O6 Rh2 Te1 in Pnnm, orthorhombic was studied in r2SCAN+U, where its net magnetic moment equals 0.00 μB per atom.
Within r2SCAN meta-GGA, C3 La2 Mo2 in C2/m, monoclinic is found to have a net magnetic moment of 0.00 μB per atom.
Within r2SCAN+rVV10, TiMoCo2Si2 in I-42d is found to have a net magnetic moment of 0.00 μB per atom.
CsCrP2Se6S in C2 was studied in r2SCAN+rVV10, where its net magnetic moment equals 0.00 μB per atom.
Within r2SCAN+U, Ga2V3O8 in C2/c is found to have a net magnetic moment of 0.08 μB per atom.
Br6 In2 Rb1 U1 in R3, rhombohedral was studied in r2SCAN+U, where its net magnetic moment equals 0.30 μB per atom.
Br3 Cl3 I1 Nb3 Te1 in P-3m1, trigonal was studied in r2SCAN+rVV10, where its net magnetic moment equals 0.00 μB per atom.
Within r2SCAN meta-GGA, Sr2Ag3In in Cm is found to have a net magnetic moment of 0.00 μB per atom.
Bi2 Sc1 Sr2 in Ibam, orthorhombic was studied in r2SCAN+rVV10, where its net magnetic moment equals 0.00 μB per atom.
Within r2SCAN+U+rVV10, Ag1 Cl6 Cr1 Rb2 in P-3m1, trigonal is found to have a net magnetic moment of 0.00 μB per atom.
Within r2SCAN meta-GGA, LaCoRu in Imma is found to have a net magnetic moment of 0.66 μB per atom.
Ce1 O1 Te2 V1 in C2/m, monoclinic was studied in r2SCAN meta-GGA, where its net magnetic moment equals 0.63 μB per atom.
Co3 S4 Zn1 in P-4m2, tetragonal was studied in r2SCAN meta-GGA, where its net magnetic moment equals 0.00 μB per atom.
Within HSE06 hybrid DFT, La2CrO6 in C2/c is found to have a net magnetic moment of 0.00 μB per atom.
C6 Hf5 Sb1 Sn1 Ta2 in R3m, rhombohedral was studied in r2SCAN meta-GGA, where its net magnetic moment equals 0.00 μB per atom.
Ir2 Mn1 Ta1 in I4/mmm, tetragonal was studied in r2SCAN meta-GGA, where its net magnetic moment equals 0.00 μB per atom.
Within r2SCAN meta-GGA, Mg1 Mn1 Pt2 in Pmmm, orthorhombic is found to have a net magnetic moment of 0.00 μB per atom.
C1 O2 Ta2 Ti1 in Pm, monoclinic was studied in r2SCAN meta-GGA, where its net magnetic moment equals 0.00 μB per atom.
PdNb3S6 in P6322 was studied in r2SCAN meta-GGA, where its net magnetic moment equals 0.00 μB per atom.
Within HSE06 hybrid DFT, Cd1 Ge1 Li2 O4 in I-42m, tetragonal is found to have a net magnetic moment of 0.00 μB per atom.
Ga2 Ir1 Ti5 in I4/mmm, tetragonal was studied in r2SCAN meta-GGA, where its net magnetic moment equals 0.00 μB per atom.
Within r2SCAN meta-GGA, CsCl-type LuPd in Pm-3m is found to have a net magnetic moment of 0.00 μB per atom.
Within r2SCANh, Ti3SnO8 in P2 is found to have a net magnetic moment of 0.00 μB per atom.
Al1 As1 O1 V1 in P4/nmm, tetragonal was studied in r2SCAN meta-GGA, where its net magnetic moment equals 0.00 μB per atom.
Within r2SCAN meta-GGA, Cs3 Ge4 Pt6 Si2 in Fmmm, orthorhombic is found to have a net magnetic moment of 0.00 μB per atom.
K4ThPu3Se8 in R-3m was studied in r2SCAN+rVV10, where its net magnetic moment equals 1.00 μB per atom.
Ag2 Cu1 Nb1 in P4/mmm, tetragonal (cell parameters taken from NbRu2Cu) was studied in PBEsol+SOC (remark: doubtful: a missing or small moment may come from starting with too little spin, or none), where its net magnetic moment equals 0.00 μB per atom.
Within r2SCAN meta-GGA, Fe1 Ni2 Pt3 in P1, triclinic (P1-ordered) is found to have a net magnetic moment of 0.98 μB per atom.
Ga1 La1 N2 in P3121, trigonal was studied in r2SCAN meta-GGA, where its net magnetic moment equals 0.00 μB per atom.
Within r2SCAN+U, USnCl6 in P-31c is found to have a net magnetic moment of 0.25 μB per atom.
Within DFT (PBEsol), MgErNi4 in F-43m is found to have a net magnetic moment of 0.52 μB per atom.
Within r2SCAN meta-GGA, Ce1 Pd1 Tl1 in P-62m, hexagonal is found to have a net magnetic moment of 0.00 μB per atom.